DFT results

Formula & Theory & Remark & Computed band gap of the dielectric [eV] \\
\hline
film of a-Lu$_{0.6}$P$_{0.4}$O$_{1.16}$N$_{0.5}$ on 4H-SiC & dielectric-dependent PBE0 & a learned potential made the glass & 5.73 \\
film of a-Sc$_{0.7}$Si$_{0.3}$O$_{1.65}$ on GaN & dielectric-dependent PBE0 & a learned potential made the glass & 6.839 \\
amorphous Hf0.8Sc0.2O1.38N0.35 on GaN & dielectric-dependent PBE0 & a learned potential made the glass & 4.630 \\